r2SCAN with HSE06 band edges gives an O self-interstitial in ordered Sr0.2Ca0.8O in C2/m a full width at half maximum of the emission band at 300 K for hole capture at charge -2 of 0.67 eV. r2SCAN with HSE06 band edges predicts that a vacant S site in WCoLa3O6S3 in P6_3/m (remark: further charges may be stable) has a full width at half maximum of the emission band at 300 K for hole capture at charge 0 of 0.29 eV. r2SCAN with HSE06 band edges gives Cl substituting for O in anhydrite (anhydrous calcium sulfate) in Cmcm (Wyckoff position 8g (0.17, 0.51, 0.25)) a spectral width of the emission at T = 300 K (e⁻ capture, initial q = 0) of 0.95 eV. r2SCAN with HSE06 band edges predicts that Si on N's site in 4H-AlN in P63mc (site 2a at 0 0 0.31) (remark: further charges may be stable) has a full width at half maximum of the emission band at 300 K for hole capture at charge -1 of 0.56 eV. HSE06 predicts that N on O's site in cubic BaSnO3 in Pm-3m has a full width at half maximum of the emission band at 300 K for hole capture at charge -1 of 0.57 eV. r2SCAN+rVV10 with HSE06 band edges gives a vacant Tm site in CsTmZnSe3 (cesium thulium zinc selenide) in Cmcm (remark: further charges may be stable) a spectral width of the emission at T = 300 K (e⁻ capture, initial q = -2) of 0.36 eV. r2SCAN with HSE06 band edges gives interstitial H in Mg3TeO6 in R3 a full width at half maximum of the emission band at 300 K for hole capture at charge 0 of 0.82 eV. r2SCAN with HSE06 band edges gives Co substituting for Zn in double perovskite MoZnBa2O6 (remark: further charges may be stable) a spectral width of the emission at T = 300 K (e⁻ capture, initial q = +2) of 0.59 eV. r2SCAN with HSE06 band edges predicts that N on the Al site in ordered In0.125Al0.875N in Cm (Wyckoff 4b, (x, y, z) = (0.34, 0.25, 0.18)) (remark: further charges may be stable) has a full width at half maximum of the emission band at 300 K for hole capture at charge -1 of 0.62 eV. r2SCAN with HSE06 band edges predicts that La on Sc's site in BaLa2Sc2O7 in P42/mnm has a spectral width of the emission at T = 300 K (e⁻ capture, initial q = +1) of 0.67 eV. HSE06 predicts that the As interstitial in Al7BN8 in Cm has a full width at half maximum of the emission band at 300 K for hole capture at charge 0 of 0.71 eV. r2SCAN with HSE06 band edges gives As substituting for Si in tribarium silicate (Ba3SiO5) in I4/mcm (remark: further charges may be stable) a full width at half maximum of the emission band at 300 K for hole capture at charge -1 of 0.71 eV. r2SCAN with HSE06 band edges predicts that a vacant O site in alpha-gallium sesquioxide (remark: further charges may be stable) has a full width at half maximum of the emission band at 300 K for hole capture at charge 0 of 0.70 eV. r2SCAN with HSE06 band edges gives N substituting for S in wurtzite-stannite CZGeS (2a position with (x, y, z) = (0, 0.68, 0.36)) (remark: further charges may be stable) a spectral width of the emission at T = 300 K (e⁻ capture, initial q = 0) of 0.23 eV. r2SCAN with HSE06 band edges predicts that Se on Br's site in Cu3P4S3Br3 in Pnma (site 8d at 0.2 0.05 0.84) (remark: further charges may be stable) has a spectral width of the emission at T = 300 K (e⁻ capture, initial q = 0) of 0.26 eV. r2SCAN with HSE06 band edges predicts that Fe on Mg's site in MgCrO4 in Cmcm (remark: further charges may be stable) has a full width at half maximum of the emission band at 300 K for hole capture at charge 0 of 0.46 eV. r2SCAN with HSE06 band edges predicts that interstitial Zn in ZnV2O6 in Pbcn has a full width at half maximum of the emission band at 300 K for hole capture at charge +1 of 0.46 eV. r2SCAN with HSE06 band edges predicts that Ca on the Ti site in Ca4TiN4 (calcium titanium nitride) in P-1 (remark: further charges may be stable) has a spectral width of the emission at T = 300 K (e⁻ capture, initial q = -1) of 0.39 eV. r2SCAN+rVV10 with HSE06 band edges gives a vacant O site in cubic antiperovskite K3OI (remark: further charges may be stable) a spectral width of the emission at T = 300 K (e⁻ capture, initial q = +2) of 0.40 eV. r2SCAN with HSE06 band edges gives Si on Sb's site in Ba2DySbO6 in Fm-3m (remark: further charges may be stable) a spectral width of the emission at T = 300 K (e⁻ capture, initial q = 0) of 0.70 eV. r2SCAN with HSE06 band edges predicts that Ni substituting for Ga in Ga4TiO8 (gallium titanium oxide) in C2/m (atomic position 4i: 0.24, 0, 0.64) (remark: further charges may be stable) has a spectral width of the emission at T = 300 K (e⁻ capture, initial q = 0) of 0.68 eV. r2SCAN with HSE06 band edges predicts that Al substituting for Zr in barium zirconium oxide (BaZrO3) in I4/mcm has a spectral width of the emission at T = 300 K (e⁻ capture, initial q = 0) of 0.66 eV. r2SCAN with HSE06 band edges gives a vacant Ba site in BaMgO2 (barium magnesium oxide) in Cmcm (remark: further charges may be stable) a spectral width of the emission at T = 300 K (e⁻ capture, initial q = -1) of 0.57 eV. r2SCAN+rVV10 with HSE06 band edges predicts that the H interstitial in ordered Cd0.8Zn0.2Te in R3m has a spectral width of the emission at T = 300 K (e⁻ capture, initial q = 0) of 0.42 eV. r2SCAN+rVV10 with HSE06 band edges predicts that Sb on the Sn site in chalcopyrite SnMgSb2 has a full width at half maximum of the emission band at 300 K for hole capture at charge 0 of 0.18 eV. r2SCAN with HSE06 band edges gives a vacant Ca site in CaAl4S7 (calcium aluminum sulfide) in Pmn2_1 (remark: further charges may be stable) a spectral width of the emission at T = 300 K (e⁻ capture, initial q = -1) of 0.38 eV. r2SCAN with HSE06 band edges gives Mn on Li's site in LiBa2ReN4 in P21/m (remark: further charges may be stable) a spectral width of the emission at T = 300 K (e⁻ capture, initial q = +2) of 0.53 eV. r2SCAN with HSE06 band edges predicts that Si on N's site in Sr3P6O6N8 in P-3 (site 6g at 0.03 0.33 0.39) has a full width at half maximum of the emission band at 300 K for hole capture at charge -1 of 0.64 eV. HSE06 gives N on O's site in ZnAl2O4 spinel in Fd-3m a spectral width of the emission at T = 300 K (e⁻ capture, initial q = 0) of 0.80 eV. r2SCAN with HSE06 band edges predicts that Na on the Pr site in NaPrO2 (sodium praseodymium oxide) in I4_1/amd (remark: further charges may be stable) has a spectral width of the emission at T = 300 K (e⁻ capture, initial q = -1) of 0.57 eV. r2SCAN with HSE06 band edges predicts that S substituting for F in perovskite caesium calcium fluoride (remark: further charges may be stable) has a full width at half maximum of the emission band at 300 K for hole capture at charge -1 of 0.58 eV. DD-RSH-CAM gives the H interstitial in monoclinic lanthanum dititanate a full width at half maximum of the emission band at 300 K for hole capture at charge 0 of 0.80 eV.